Simulation summary

At the r2SCAN+rVV10 level, C6H4SBr2 [P2_1/c] shows a unit-cell volume of 724.9 Å³ and a number of formula units Z of 4.
According to r2SCAN, Ce3Ga [Pm-3m] has a unit-cell volume of 103.8 Å³ and a number of formula units Z of 1.